Calculated properties

Formula	Method	Remark	Result
R3̄m BaNiF₆(101̄0)/P4₂/nmc HfO₂(001) junction	r2SCAN+rVV10 with HSE06 band edges	-	valence band lineup (BaNiF₆ measured from HfO₂) -2.20 eV; conduction band lineup (BaNiF₆ measured from HfO₂) -4.52 eV
P4₂/mnm ZnF₂(100)/P4₂/mnm MgF₂(110) junction, fit 4	r2SCAN+rVV10 with HSE06 band edges	-	valence band lineup (ZnF₂ measured from MgF₂) 0.628 eV; conduction band lineup (ZnF₂ measured from MgF₂) -2.85 eV
Cmcm Sr3Sn2O7(100) on Fm-3m AgBr(100)	r2SCAN+rVV10 with HSE06 band edges	-	valence band lineup (Sr₃Sn₂O₇ measured from AgBr) -1.70 eV; conduction band lineup (Sr₃Sn₂O₇ measured from AgBr) 0.49 eV
I4̄2d CuGaTe₂(110)/Pm3̄m BaSnO₃(110) junction	r2SCAN+rVV10 with HSE06 band edges	-	valence band lineup (CuGaTe₂ measured from BaSnO₃) 2.95 eV; conduction band lineup (CuGaTe₂ measured from BaSnO₃) 1.56 eV
F4̄3m InP(110)/I4̄2d CuAlSe₂(101) junction	r2SCAN+rVV10 with HSE06 band edges	-	valence band lineup (InP measured from CuAlSe₂) 0.04 eV; conduction band lineup (InP measured from CuAlSe₂) -0.88 eV
Fm-3m GeTe(110) on Pm-3m LaAlO3(110)	r2SCAN+rVV10 with HSE06 band edges	-	valence band lineup (GeTe measured from LaAlO₃) 3.62 eV; conduction band lineup (GeTe measured from LaAlO₃) -0.967 eV
F4̄3m InSb(110)/I4̄2d AgInTe₂(110) junction	r2SCAN+rVV10 with dielectric-dependent hybrid r2SCAN band edges	not checked against measurements	valence band lineup (InSb measured from AgInTe₂) 0.50 eV; conduction band lineup (InSb measured from AgInTe₂) -0.35 eV
Pnnm PtO₂(010)/C2/c Y₂MoO₆(010) junction	r2SCAN+rVV10 with HSE06 band edges	-	valence band lineup (PtO₂ measured from Y₂MoO₆) 1.32 eV; conduction band lineup (PtO₂ measured from Y₂MoO₆) 0.105 eV
F-43m InP(110) on R-3m NaInSe2(10-14)	r2SCAN+rVV10 with HSE06 band edges	-	valence band lineup (InP measured from NaInSe₂) 0.932 eV; conduction band lineup (InP measured from NaInSe₂) 0.533 eV
R-3m RbHoS2(10-14) on F-43m HfPdSn(110)	r2SCAN+rVV10 with HSE06 band edges	4f levels left out	valence band lineup (RbHoS₂ measured from HfPdSn) -2.33 eV; conduction band lineup (RbHoS₂ measured from HfPdSn) 0.25 eV
Fm3̄m GeTe(100)/P6₃/mmc BN(0001) junction	r2SCAN+rVV10 with HSE06 band edges	-	valence band lineup (GeTe measured from BN) 2.55 eV; conduction band lineup (GeTe measured from BN) -2.69 eV
P2₁/c TaON(100)/Ia3̄ Lu₂O₃(100) junction	r2SCAN+rVV10 with HSE06 band edges	-	valence band lineup (TaON measured from Lu₂O₃) 0.236 eV; conduction band lineup (TaON measured from Lu₂O₃) -2.40 eV